Simulation summary

Formula	Space group	Theory	Remark	Result
SnLi₂S₃	C2/c	r2SCAN+rVV10	-	unit cell volume 862.1 Å³; number of atoms in the cell 48; volume per atom 17.96 Å³
spinel SnInCuS₄	Imma	r²SCAN	-	unit cell volume (Z = 4) 582.4 Å³; volume per atom 20.80 Å³
GaAl₆P₄As₃	R3m	PET-OMAD-S (machine-learned potential)	-	unit cell volume (hexagonal axes) 900.2 Å³; number of formula units Z 3
InSb₃Al₄N₈	R3m	PET-OMat-S (machine-learned potential)	-	unit cell volume (hexagonal axes) 706.8 Å³; number of atoms in the cell 48
Ti4S7Te	R3m	PBEsol	-	unit cell volume (hexagonal axes, 36 atoms) 699.7 Å³
Au2Bi	Fd-3m	PET-OMAD-S (machine-learned potential)	-	unit cell volume 499.6 Å³; number of atoms in the cell 24
In₄B₄N₄As₃P	P3m1	PBEsol	-	unit cell volume (Z = 1) 232.1 Å³
Ni2CoAl5	Imm2	SevenNet-l3i5 (machine-learned potential)	-	unit cell volume 206.8 Å³; number of formula units Z 2
rhombohedral Bi	R-3m	LDA	-	unit cell volume (hexagonal axes, 6 atoms) 202.6 Å³
GeSi₃C₃Sn	P3m1	GFN1-xTB (tight binding)	-	unit cell volume 114.6 Å³; number of formula units Z 1
Al₃NiRhPt	I4/mmm	r2SCAN+rVV10	-	unit cell volume (24 atoms) 312.4 Å³
Co₂₁W₂B₆	Fm-3m	r²SCAN	-	unit cell volume 1126 Å³; number of atoms in the cell 116
Ni₁₀Mn	C2/m	PBEsol	-	unit cell volume 231.8 Å³; number of formula units Z 2; volume per atom 10.54 Å³
TaSc₄N₅	Immm	r²SCAN	-	unit cell volume 221.4 Å³; number of atoms in the cell 20; volume per atom 11.07 Å³
NbSeSBr₂	P-1	PBE+D3(BJ)	-	unit cell volume 246.9 Å³; number of atoms in the cell 10
Al₂In₃PSb₄	R3m	PET-MAD-S 1.6 (machine-learned potential)	-	unit cell volume (hexagonal axes, 30 atoms) 922.3 Å³
BiSbI₆	R3	PBE+D3(BJ)	-	unit cell volume (hexagonal axes) 989.3 Å³; number of atoms in the cell 24
MnCaO₂	C2/m	rigid-ion Morse (force field)	-	unit cell volume (Z = 2) 98.46 Å³; volume per atom 12.31 Å³
C7H9NO2Se	P1	rVV10	doubtful: the cell isn't fully relaxed	unit cell volume 393.0 Å³; number of formula units Z 2
La2S2HF	P-6m2	PET-MAD-S 1.6+D3(BJ) (machine-learned potential)	-	unit cell volume (6 atoms) 112.0 Å³; volume per atom 18.67 Å³
Rb2Na2SeTe	P4mm	LAK	-	unit cell volume 205.3 Å³; number of formula units Z 1
Sn₂H₇N₃O₂	P-1	r2SCAN+D3(BJ)	doubtful	unit cell volume (Z = 2) 332.7 Å³
AuTi₂C	R3m	optPBE-vdW	-	unit cell volume (hexagonal axes) 170.1 Å³; number of atoms in the cell 12; volume per atom 14.18 Å³
Ga₂Hg₂Se₃Te	P3m1	PBE+D3(BJ)	-	unit cell volume (8 atoms) 207.2 Å³; volume per atom 25.90 Å³
BeCd₃Te₄	I-42m	HSE06	-	unit cell volume (16 atoms) 504.8 Å³
AlB2N3	Fmm2	r2SCAN+rVV10	-	unit cell volume 240.8 Å³; number of formula units Z 4; volume per atom 10.03 Å³
Sc₄O₃Se₂S	C2	PBE	-	unit cell volume (20 atoms) 339.4 Å³
Ba₅Se₃H₂F₁₀	P1	r2SCAN+rVV10	-	unit cell volume (20 atoms) 393.2 Å³; volume per atom 19.66 Å³
PtPdSi₄	Fdd2	HSE06	-	unit cell volume 754.5 Å³; number of formula units Z 8
Zn₂CuNiPd₂Ti₂	P-4m2	r²SCAN	-	unit cell volume 110.4 Å³; number of formula units Z 1; volume per atom 13.80 Å³
Ruddlesden-Popper Ba2SnO4	I4/mmm	mBEEF	-	unit cell volume 232.3 Å³; number of atoms in the cell 14
silver copper sulfide	P4/nmm	PET-MAD-S 1.6 (machine-learned potential)	-	unit cell volume (6 atoms) 96.36 Å³